{"formula": "Fe3Al", "sg": "P2/m", "xc": "r2SCAN", "states at the Fermi level per eV per atom of its element (Fe 3d)": 0.43, "states at the Fermi level per eV per atom of its element (Al 3p)": 0.20}
{"formula": "In1 Rh1 Zn2", "sg": "I4/mmm", "xc": "r2SCAN", "states at the Fermi level per eV per atom of its element (Rh 4d)": 0.42, "states at the Fermi level per eV per atom of its element (Zn 3d)": 0.005, "states at the Fermi level per eV per atom of its element (In 5s)": 0.10, "states at the Fermi level per eV per atom of its element (In 5p)": 0.26}
{"formula": "Al15 Ca2 Mg2", "sg": "R-3m", "xc": "r2SCAN", "states at the Fermi level per eV per atom of its element (Ca 3d)": 0.29, "states at the Fermi level per eV per atom of its element (Al 3p)": 0.25}
{"formula": "Np3 P4 Zr1", "sg": "Cmmm", "xc": "r2SCAN", "states at the Fermi level per eV per atom of its element (Np 6d)": 0.30, "states at the Fermi level per eV per atom of its element (Np 5f)": 0.59, "states at the Fermi level per eV per atom of its element (Zr 4d)": 0.78, "states at the Fermi level per eV per atom of its element (P 3p)": 0.13}
{"formula": "Pt3Sn2Ge2", "sg": "C2/m", "xc": "r2SCAN", "states at the Fermi level per eV per atom of its element (Pt 5d)": 0.21, "states at the Fermi level per eV per atom of its element (Sn 5s)": 0.056, "states at the Fermi level per eV per atom of its element (Sn 5p)": 0.33, "states at the Fermi level per eV per atom of its element (Ge 4s)": 0.047, "states at the Fermi level per eV per atom of its element (Ge 4p)": 0.36}
{"formula": "Eu2PdAuIn4", "sg": "Amm2", "xc": "r2SCAN", "states at the Fermi level per eV per atom of its element (Eu 5d)": 0.51, "states at the Fermi level per eV per atom of its element (Eu 4f)": 0.83, "states at the Fermi level per eV per atom of its element (Pd 4d)": 0.14, "states at the Fermi level per eV per atom of its element (Au 5d)": 0.066, "states at the Fermi level per eV per atom of its element (In 5s)": 0.057, "states at the Fermi level per eV per atom of its element (In 5p)": 0.40}
{"formula": "Au2 Ga1 Zr1", "sg": "I4/mmm", "xc": "r2SCAN", "states at the Fermi level per eV per atom of its element (Au 5d)": 0.10, "states at the Fermi level per eV per atom of its element (Zr 4d)": 0.88, "states at the Fermi level per eV per atom of its element (Ga 4s)": 0.11, "states at the Fermi level per eV per atom of its element (Ga 4p)": 0.29}
{"formula": "LaYC3", "sg": "I213", "xc": "r2SCAN", "states at the Fermi level per eV per atom of its element (La 5d)": 0.42, "states at the Fermi level per eV per atom of its element (La 4f)": 0.11, "states at the Fermi level per eV per atom of its element (Y 4d)": 0.38, "states at the Fermi level per eV per atom of its element (C 2p)": 0.20}
{"formula": "Au1 Ba2 In1", "sg": "P4/mmm", "xc": "r2SCAN", "states at the Fermi level per eV per atom of its element (Ba 5d)": 0.43, "states at the Fermi level per eV per atom of its element (Au 5d)": 0.048, "states at the Fermi level per eV per atom of its element (In 5s)": 0.045, "states at the Fermi level per eV per atom of its element (In 5p)": 0.85}
{"formula": "In2 Y1 Zn9", "sg": "R-3m", "xc": "r2SCAN", "states at the Fermi level per eV per atom of its element (Y 4d)": 0.82, "states at the Fermi level per eV per atom of its element (Zn 3d)": 0.008, "states at the Fermi level per eV per atom of its element (In 5s)": 0.14, "states at the Fermi level per eV per atom of its element (In 5p)": 0.23}
{"formula": "As1 Sb1 Sn4 Te2", "sg": "P2/m", "xc": "r²SCAN+rVV10", "states at the Fermi level per eV per atom of its element (Sn 5s)": 0.23, "states at the Fermi level per eV per atom of its element (Sn 5p)": 0.25, "states at the Fermi level per eV per atom of its element (Sb 5s)": 0.024, "states at the Fermi level per eV per atom of its element (Sb 5p)": 0.69, "states at the Fermi level per eV per atom of its element (As 4s)": 0.029, "states at the Fermi level per eV per atom of its element (As 4p)": 0.53}
{"formula": "CaCu2GaAl", "sg": "P4/nmm", "xc": "r2SCAN", "states at the Fermi level per eV per atom of its element (Ca 3d)": 0.47, "states at the Fermi level per eV per atom of its element (Cu 3d)": 0.10, "states at the Fermi level per eV per atom of its element (Ga 4s)": 0.051, "states at the Fermi level per eV per atom of its element (Ga 4p)": 0.46, "states at the Fermi level per eV per atom of its element (Al 3p)": 0.66}